Calculated properties

orthorhombic Mg2HgS3 (Fdd2), Hg on the S site, Wyckoff position 16b at (0.01, 0.42, 0.88), most favourable chemical potential limit for the defect
functional: r2SCAN with HSE06 band edges
formation energy with Fermi level at valence band top (charge +2): -0.41 eV
formation energy with Fermi level at valence band top (charge 0): 3.40 eV
formation energy with Fermi level at valence band top (charge -1): 6.27 eV
formation energy with Fermi level at valence band top (charge -2): 8.53 eV
formation energy with Fermi level at valence band top (charge -3): 11.81 eV

double perovskite Sr2SmSbO6, Mg substitutional on Sm, under the most favorable growth conditions for the defect
functional: r2SCAN with HSE06 band edges
formation energy with Fermi level at valence band top (charge +1): 1.29 eV
formation energy with Fermi level at valence band top (charge 0): 1.34 eV
formation energy with Fermi level at valence band top (charge -1): 2.48 eV

trigonal SrMg2Sb2 (P-3m1), Sb vacancy, under the most favorable growth conditions for the defect
functional: r2SCAN+rVV10 with HSE06 band edges
remark: further charges may be stable
formation energy with Fermi level at valence band top (charge +2): 0.77 eV
formation energy with Fermi level at valence band top (charge +1): 0.85 eV
formation energy with Fermi level at valence band top (charge 0): 2.32 eV

orthorhombic BaZn2O3 (Immm), interstitial Zn, under the most favorable growth conditions for the defect
functional: r2SCAN with HSE06 band edges
formation energy with Fermi level at valence band top (charge 0): 5.18 eV

monoclinic Rb2GeS3 (C2/m), F substitutional on S, 4i site at (0.39, 0, 0.59), under the growth conditions most favorable for the defect
functional: r2SCAN+rVV10 with HSE06 band edges
formation energy with Fermi level at valence band top (charge +1): -0.95 eV
formation energy with Fermi level at valence band top (charge 0): 1.47 eV
formation energy with Fermi level at valence band top (charge -1): 3.46 eV

AgAlSiSe4 (I-4), Se on Al's site, in the growth that favours it most
functional: r2SCAN+rVV10 with HSE06 band edges
remark: further charges may be stable
formation energy with Fermi level at valence band top (charge +1): 0.78 eV
formation energy with Fermi level at valence band top (charge 0): 1.46 eV
formation energy with Fermi level at valence band top (charge -1): 2.72 eV
formation energy with Fermi level at valence band top (charge -2): 5.12 eV
formation energy with Fermi level at valence band top (charge -3): 7.45 eV

monoclinic BaZn2(AsO4)2 (P21/c), Cr substitutional on Zn, 4e position (0.08, 0.69, 0.06), grown under conditions most conducive to this defect
functional: r2SCAN with HSE06 band edges
remark: further charges may be stable
formation energy with Fermi level at valence band top (charge -2): 10.79 eV

rhombohedral Cu3VTe3S (R3m), Te on the S site, under the most favorable growth conditions for the defect
functional: r2SCAN with HSE06 band edges
formation energy with Fermi level at valence band top (charge 0): 0.02 eV